With SevenNet-0 (machine-learned potential), we obtain for LaZrAg2Sb2 (P-3m1) a shear modulus (Hill average) of 13.94 GPa, a Young's modulus (Hill average) of 39.63 GPa, an elastic constant C11 of 139.1 GPa, an elastic constant C12 of 94.39 GPa, an elastic constant C13 of 65.57 GPa and an elastic constant C33 of 83.40 GPa.

Calculations on CuGaSiSe₄ (I4̄) (temp. 300 K) with r2SCAN meta-GGA yield a frequency below which heat is carried in 100 nm grains (50%) of 47 cm-1 and a frequency below which heat is carried in 100 nm grains (90%) of 79 cm-1.

Calculations on La₃Ge₂ (P4/mbm) with r2SCAN meta-GGA yield a states at the Fermi level per eV per atom of its element (La 4f) of 0.058, a states at the Fermi level per eV per atom of its element (Ge 4s) of 0.010 and a states at the Fermi level per eV per atom of its element (Ge 4p) of 0.17.

With PET-OMat-S (machine-learned potential), we obtain for zincblende BeTe (under uniaxial strain of -2.25% in the [110] direction, other dimensions fixed) a lowest optical phonon at the zone centre (negative if imaginary) of 466.2 cm⁻¹.

With r2SCAN+rVV10 with HSE06 band edges, we obtain for the cubic La₂O₃(110)/P(010) interface a valence offset (film less substrate) of -1.28 eV and a conduction offset (film less substrate) of 3.24 eV.

With r2SCAN meta-GGA, we obtain for LiCaSb (F-43m) a bulk modulus of 32 GPa.

Calculations on TaRuCoAl (F-43m) with MACE-MPA-0 (machine-learned potential) yield a formation energy of -0.55 eV per atom.

With r2SCAN meta-GGA, we obtain for Rh₃Zn₂ (P4/mmm) a mean Bader charge (Rh) of -0.31 e and a mean Bader charge (Zn) of 0.46 e.

Calculations on CsCuC₂ (P4/mmm) with DFT (PBEsol) yield a volume of 27.5 Å³ per atom.

With r2SCAN meta-GGA, we obtain for Ag₇S₂F₂ (C2/m) a formation energy of -0.44 eV per atom.

Calculations on TiAl(101) on BaO-ended BaTiO3(001) (cubic perovskite structure) with r2SCAN+rVV10 (remark: the interface didn't stay intact; this method failed a lab check: a work of adhesion's change between two substrates) yield a work of separation of 1.08 J/m², a work of adhesion (at most twice the metal's surface energy) of 1.08 J/m² and a contact angle of 118 degrees.

With r2SCAN+rVV10, we obtain for KCdZnCl₅ (C2/c) an electron mass (at 9° from c) of 0.44 m_e, an electron mass (along b) of 0.46 m_e and an electron mass (at 9° from the normal to the bc plane) of 0.51 m_e.